{"compound": "Ti2N2S", "space_group": "Cmc21, No. 36", "method": "PBEsol", "unit cell volume [Å³]": 353.4, "number of formula units Z": 4}
{"compound": "cubic LaAlO3", "space_group": "Pm-3m", "method": "SevenNet-0 (machine-learned potential)", "unit-cell volume (5 atoms) [Å³]": 55.36, "volume per atom [Å³]": 11.07}
{"compound": "lanthanum rhodium arsenide LaRhAs", "space_group": "P-6m2, No. 187", "method": "r2SCAN", "unit-cell volume [Å³]": 66.21, "number of formula units Z": 1}
{"compound": "Ti-Mg compound TiMg", "space_group": "Pm-3m, No. 221", "method": "MACE-MPA-0 (machine-learned potential)", "unit cell volume (2 atoms) [Å³]": 38.46}
{"compound": "YScAuGa", "space_group": "F-43m", "method": "PBEsol", "volume of the conventional unit cell (Z = 4) [Å³]": 330.7}
{"compound": "Ca-Pd-Cu compound CaPdCu", "space_group": "Imma, No. 74", "method": "r2SCAN", "volume of the unit cell [Å³]": 212.4, "number of atoms in the cell": 12}
{"compound": "U-Pd-Ga compound UPd2Ga2", "space_group": "I4/mmm, No. 139", "method": "HSE06", "cell volume V (Z = 2) [Å³]": 187.1}
{"compound": "SiO2", "space_group": "I41/amd", "method": "r2SCAN", "unit-cell volume (108 atoms) [Å³]": 2153}
{"compound": "hafnium nitride HfN", "space_group": "P63/mmc, No. 194", "method": "SCAN", "cell volume [Å³]": 45.48, "number of formula units Z": 2}
{"compound": "Bi4SSeTe4", "space_group": "Cm, No. 8", "method": "rVV10", "unit-cell volume [Å³]": 666.6, "number of formula units Z": 2}
{"compound": "Ba8Bi10O27", "space_group": "R-3", "method": "r2SCAN", "unit-cell volume (hexagonal axes, 135 atoms) [Å³]": 2249}
{"compound": "PbSn2PoTe2", "space_group": "P3m1, No. 156", "method": "r2SCAN+rVV10", "unit cell volume [Å³]": 200.4, "number of atoms in the cell": 6}
{"compound": "Ar3Hg", "space_group": "P63/mmc, No. 194", "method": "r2SCAN+rVV10", "cell volume [Å³]": 390.0, "number of atoms in the cell": 8}
{"compound": "TiNF", "space_group": "R-3m", "method": "r2SCAN+D4", "cell volume V (hexagonal axes) [Å³]": 187.9, "number of formula units Z": 6}
{"compound": "rubidium calcium fluoride Rb3CaF6", "space_group": "P-1, No. 2", "method": "r2SCAN", "volume of the conventional unit cell (Z = 1) [Å³]": 200.7}
{"compound": "potassium manganese selenide KMnSe2", "space_group": "C2/c, No. 15", "method": "PBE", "unit cell volume [Å³]": 472.5, "number of formula units Z": 4, "volume per atom [Å³]": 29.53}
{"compound": "lithium barium beryllium boride Li3Ba3BeB23", "space_group": "P4mm, No. 99", "method": "r2SCAN", "volume of the unit cell (Z = 1) [Å³]": 317.7}
{"compound": "niobium rhodium sulfide Nb2RhS6", "space_group": "C2/m, No. 12", "method": "rVV10", "cell volume V [Å³]": 354.7, "number of formula units Z": 2}
{"compound": "Fe-Pt-Ni compound Fe4Pt4Ni", "space_group": "I4/mmm, No. 139", "method": "SevenNet-0 (machine-learned potential)", "cell volume (Z = 2) [Å³]": 233.9, "volume per atom [Å³]": 12.99}
{"compound": "Al7NP3As3", "space_group": "R3m, No. 160", "method": "GFN1-xTB (tight binding)", "unit cell volume (hexagonal axes, 42 atoms) [Å³]": 847.0}
{"compound": "Pb4Si3C", "space_group": "P3m1, No. 156", "method": "OFR2", "cell volume [Å³]": 213.1, "number of formula units Z": 1, "volume per atom [Å³]": 26.64}
{"compound": "sodium yttrium manganese sulfide Na3Y2MnS6", "space_group": "C2/m, No. 12", "method": "r2SCAN", "unit cell volume [Å³]": 512.9, "number of atoms in the cell": 24}
{"compound": "Ta4O5S5", "space_group": "P-1", "method": "PBEsol", "cell volume V (14 atoms) [Å³]": 325.7}
{"compound": "YSc2Sb", "space_group": "Cmcm", "method": "r2SCAN", "unit-cell volume [Å³]": 410.1, "number of atoms in the cell": 16}
{"compound": "Sr-Au-Ga compound SrAu3Ga", "space_group": "P4/nmm, No. 129", "method": "r2SCAN", "unit-cell volume [Å³]": 222.5, "number of atoms in the cell": 10, "volume per atom [Å³]": 22.25}
{"compound": "titanium palladium silicide TiPd5Si", "space_group": "P4/mmm, No. 123", "method": "PBEsol", "unit-cell volume (Z = 1) [Å³]": 102.7}
{"compound": "cesium magnesium tin telluride Cs2MgSnTe4", "space_group": "I-42m, No. 121", "method": "r2SCAN", "cell volume V (Z = 2) [Å³]": 645.5}
{"compound": "FeHPO3", "space_group": "P-1", "method": "r2SCAN+U", "unit cell volume (12 atoms) [Å³]": 145.8, "volume per atom [Å³]": 12.15}
{"compound": "A15 Ta3Sn", "method": "PET-OMat-S (machine-learned potential)", "volume of the unit cell [Å³]": 150.7, "number of formula units Z": 2, "volume per atom [Å³]": 18.84}
{"compound": "TaBTe", "space_group": "R-3m, No. 166", "method": "rVV10", "cell volume V (hexagonal axes, Z = 6) [Å³]": 312.6}
{"compound": "V-Cr compound V3Cr", "space_group": "Fm-3m, No. 225", "method": "r2SCAN-L", "cell volume V [Å³]": 204.3, "number of formula units Z": 4, "volume per atom [Å³]": 12.77}
{"compound": "gallium aluminum arsenide Ga2Al3As5", "space_group": "I-4m2, No. 119", "method": "r2SCAN", "unit cell volume [Å³]": 456.9, "number of formula units Z": 2, "volume per atom [Å³]": 22.85}